Calculated properties

compound; space group; theory; net magnetic moment μ [μ_B/atom]
monoclinic ScTa2S6; #12; r2SCAN+rVV10; 0.00